MnCoAlB₂ in Amm2
functional: r2SCAN
largest spin magnetic moment in an atom-centered sphere: 2.05 Bohr magnetons

CrNi₃P₄ in Pm
functional: r2SCAN
largest spin magnetic moment in an atom-centered sphere: 1.24 Bohr magnetons

Tl₃NpSb₃S₈ in R3̄m
functional: r²SCAN+rVV10
largest spin magnetic moment in an atom-centered sphere: 2.95 Bohr magnetons

NaCo₂As₃O₁₀ in P1̄
functional: r²SCAN+U
largest spin magnetic moment in an atom-centered sphere: 2.62 Bohr magnetons

CsPbCrF₆ in Imma
functional: r²SCAN+U
largest spin magnetic moment in an atom-centered sphere: 2.39 Bohr magnetons
mean spin splitting ⟨ΔE_s⟩ of the filled bands (topmost 1 eV): 0.079 eV
average spin splitting in the lowest 1 eV of unoccupied states: 0.026 eV
ΔE (lowest non-altermagnetic order minus lowest altermagnetic order): -0.2 meV per magnetic atom

KGdGeS₄ in P2₁
functional: r²SCAN+rVV10
largest spin magnetic moment in an atom-centered sphere: 6.98 Bohr magnetons
mean spin splitting ⟨ΔE_s⟩ of the filled bands (topmost 1 eV): 0.009 eV
average spin splitting in the lowest 1 eV of unoccupied states: 0.006 eV
ΔE (lowest non-altermagnetic order minus lowest altermagnetic order): 0.0 meV per magnetic atom

Y5CoSe4 in I4/m
functional: r2SCAN
largest spin magnetic moment in an atom-centered sphere: 0.95 Bohr magnetons

Sr₆CrN₅ in P6₃/mcm
functional: r2SCAN
largest spin magnetic moment in an atom-centered sphere: 0.80 Bohr magnetons